Computed values

With SevenNet-0 (machine-learned potential), we obtain for K2SnGeO4 (C2) a unit cell volume of 284.2 Å³, a number of formula units Z of 2 and a volume per atom of 17.76 Å³.
With DFT-HSE06, we obtain for In2MgP12N22 (Pm, #6) a unit cell volume of 485.1 Å³ and a number of formula units Z of 1.